First-principles data

ZnBeSe2 (space group I-42d), interstitial Be by r2SCAN with HSE06 band edges (remark: further charges may be stable) -> full width at half maximum of the emission band at room temperature for hole capture at charge 0 0.52 eV
K<sub>2</sub>PbGeBr<sub>6</sub> (space group R3), at 3 GPa by DFT-r2SCAN -> volume per atom 31.3 A^3/atom
Sc<sub>4</sub>Co<sub>2</sub>NiIr (space group R-3m) by DFT-r2SCAN -> plasma frequency 4.23 eV, RMS Fermi velocity 5.63 ×10⁵ m/s, λ × ρ<sub>0</sub> 15.9 ×10⁻¹⁶ Ω m², ω<sub>p</sub>,min 4.19 eV, largest intraband plasma frequency 4.32 eV, electrical resistivity times electron mean free path (ρ·λ) for transport along the best axis 15.4 ×10⁻¹⁶ Ω m²
K<sub>2</sub>MgI<sub>2</sub>Br<sub>2</sub> (space group C2/m) by r2SCAN+rVV10 shifted to the HSE06 gap -> long-wavelength limit of the optical refractive index n<sub>∞</sub> 1.81, ε<sub>inf</sub> 3.26, optical constant n at 589 nm 1.85, long-wavelength birefringence 0.037, birefringence (λ = 589 nm) 0.044, Abbe number (ν<sub>d</sub>) 27
Sr<sub>3</sub>Sn<sub>2</sub>As<sub>4</sub> (space group C2/c) by r2SCAN+rVV10 -> mean Bader atomic volume of strontium 20.9 Å^3, mean Bader atomic volume of tin 26.6 Å^3, mean Bader atomic volume of arsenic 39.3 Å^3
UNi<sub>2</sub>Ge<sub>2</sub> (space group I4/mmm) by DFT-r2SCAN -> U 6d partial density of states at the Fermi level per eV per U atom 0.36, U 5f partial density of states at the Fermi level per eV per U atom 0.94, Ni 3d partial density of states at the Fermi level per eV per Ni atom 0.47, Ge 4s partial density of states at the Fermi level per eV per Ge atom 0.028, Ge 4p partial density of states at the Fermi level per eV per Ge atom 0.18
AuSnNb<sub>2</sub>S<sub>4</sub> (space group P-3m1) by DFT-r2SCAN -> stiffness matrix element C<sub>11</sub> 152 GPa, stiffness matrix element C<sub>12</sub> 44.0 GPa, stiffness matrix element C<sub>13</sub> 41.4 GPa, stiffness matrix element C<sub>33</sub> 246 GPa, stiffness matrix element C<sub>44</sub> 15.4 GPa, stiffness matrix element C<sub>14</sub> 0.1 GPa
LiBiSiS<sub>4</sub> (space group P4/nnc) by DFT-r2SCAN -> density 3.80 g/cm3, cohesive energy per atom 3.69 eV atom⁻¹
BaAlPaO<sub>5</sub> (space group C2/c) by DFT-r2SCAN -> barium electric field gradient (V<sub>zz</sub>) 21.0 ×10²¹ V/m², asymmetry parameter η of the Ba EFG tensor 0.61, abs(C<sub>Q</sub>) for Ba 120 MHz, highest ν<sub>NQR</sub>(Ba) 63.6 MHz, aluminum electric field gradient (V<sub>zz</sub>) -0.71 ×10²¹ V/m², asymmetry parameter η of the Al EFG tensor 0.85
HgCd3Te4 (space group P-4m2) by r2SCAN+rVV10 -> slope of E<sub>g</sub> versus pressure 67.6 meV/GPa, calculated derivative of the band gap with respect to ln V -2.90 eV, calculated volume deformation potential of the minimum direct band gap -2.90 eV, bulk modulus (K) 42.9 GPa
NaEuP2O7 (space group P21/c) by DFT-r2SCAN -> slope of E<sub>g</sub> versus pressure 51.9 meV/GPa, calculated derivative of the band gap with respect to ln V -3.99 eV, calculated volume deformation potential of the minimum direct band gap -4.02 eV, volume scaling exponent of the magnetic moment 0.17, bulk modulus (K) 76.9 GPa
Rb<sub>3</sub>AsCl<sub>6</sub> (space group P2<sub>1</sub>/c) by r2SCAN+rVV10 -> energy above the convex hull 40 meV/atom, cohesive energy per atom 3.08 eV atom⁻¹, density 2.88 g/cm3